| Crystal | Functional | Shortest distance across [Å] | Interface dipole [eV] |
|---|---|---|---|
| Pnma NiSi(001) on P-3m1 CaMg2Bi2(10-11) | r²SCAN+rVV10 | 2.49 | 1.34 |